Within r²SCAN+U shifted to the HSE06 gap, monoclinic NiCr(PO₄)₂ (P2₁/m, no. 11) is found to have a computed absorption threshold measured from the band-gap energy of 0.01 eV, a photon energy hν at the 10 per micron onset of direct absorption of 1.93 eV, a direct absorption coefficient at 589 nm of 23 per μm and an ideal solar cell efficiency for a 0.5 μm thick absorber with direct absorption only of 28.7 %.
Within DFT-r2SCAN, monoclinic ordered TaGa₁.₅Al₀.₅ (C2/m, no. 12) is found to have a 3p-projected electron count per Al site in the occupied bands of 2.1 and an aluminum 3p band centre (filled states only, Fermi level at zero) of -3.79 eV.